- tetragonal Co3Ni4 (I4/mmm): r2SCAN absorption cross section per unit volume of a small sphere in water from 400 to 700 nm 13 μm²/μm³, absorption cross section per unit volume of a small sphere in water from 700 to 1350 nm 3.5 μm²/μm³
- tetragonal Mg2GaSn3 (P4/mmm): r2SCAN absorption cross section per unit volume of a small sphere in water from 400 to 700 nm 6.7 μm²/μm³, absorption cross section per unit volume of a small sphere in water from 700 to 1350 nm 1.5 μm²/μm³
- monoclinic La2Ga2Si (C2/m): r2SCAN absorption cross section per unit volume of a small sphere in water from 400 to 700 nm 16 μm²/μm³, absorption cross section per unit volume of a small sphere in water from 700 to 1350 nm 5.9 μm²/μm³
- CaZn3Si2 (C2/m): r2SCAN absorption cross section per unit volume of a small sphere in water from 400 to 700 nm 9.1 μm²/μm³, absorption cross section per unit volume of a small sphere in water from 700 to 1350 nm 4.1 μm²/μm³
- tetragonal ScZr2Pt9 (P4/mmm): r2SCAN absorption cross section per unit volume of a small sphere in water from 400 to 700 nm 6.7 μm²/μm³, absorption cross section per unit volume of a small sphere in water from 700 to 1350 nm 2.0 μm²/μm³
- Ba2RhIr (R3m): r2SCAN+rVV10 absorption cross section per unit volume of a small sphere in water from 400 to 700 nm 15 μm²/μm³, absorption cross section per unit volume of a small sphere in water from 700 to 1350 nm 6.4 μm²/μm³
- B2 IrGa: r2SCAN absorption cross section per unit volume of a small sphere in water from 400 to 700 nm 14 μm²/μm³, absorption cross section per unit volume of a small sphere in water from 700 to 1350 nm 6.3 μm²/μm³
- tetragonal Zr4NbAu3 (P4/mmm): r2SCAN absorption cross section per unit volume of a small sphere in water from 400 to 700 nm 20 μm²/μm³, absorption cross section per unit volume of a small sphere in water from 700 to 1350 nm 4.9 μm²/μm³
- tetragonal La2TaPt4Ge3 (P-4m2): r2SCAN absorption cross section per unit volume of a small sphere in water from 400 to 700 nm 12 μm²/μm³, absorption cross section per unit volume of a small sphere in water from 700 to 1350 nm 6.8 μm²/μm³
- orthorhombic SrAg5Ga7 (Imm2): r2SCAN absorption cross section per unit volume of a small sphere in water from 400 to 700 nm 11 μm²/μm³, absorption cross section per unit volume of a small sphere in water from 700 to 1350 nm 2.7 μm²/μm³
- orthorhombic Ca2Pt4Zn3 (Cmce): r2SCAN absorption cross section per unit volume of a small sphere in water from 400 to 700 nm 19 μm²/μm³, absorption cross section per unit volume of a small sphere in water from 700 to 1350 nm 5.2 μm²/μm³
- CoIr3 (I4/mmm): r2SCAN absorption cross section per unit volume of a small sphere in water from 400 to 700 nm 6.8 μm²/μm³, absorption cross section per unit volume of a small sphere in water from 700 to 1350 nm 2.4 μm²/μm³
- Sc4Pt2In (P63/mmc): r2SCAN absorption cross section per unit volume of a small sphere in water from 400 to 700 nm 22 μm²/μm³, absorption cross section per unit volume of a small sphere in water from 700 to 1350 nm 6.0 μm²/μm³
- cubic Y6Al2N (Fm-3m): r2SCAN absorption cross section per unit volume of a small sphere in water from 400 to 700 nm 23 μm²/μm³, absorption cross section per unit volume of a small sphere in water from 700 to 1350 nm 5.6 μm²/μm³
- La4IrPtSe2 (P2/m): r2SCAN+rVV10 absorption cross section per unit volume of a small sphere in water from 400 to 700 nm 8.4 μm²/μm³, absorption cross section per unit volume of a small sphere in water from 700 to 1350 nm 13 μm²/μm³
- monoclinic Ti2Ta3Nb2 (C2/m): r2SCAN absorption cross section per unit volume of a small sphere in water from 400 to 700 nm 17 μm²/μm³, absorption cross section per unit volume of a small sphere in water from 700 to 1350 nm 3.8 μm²/μm³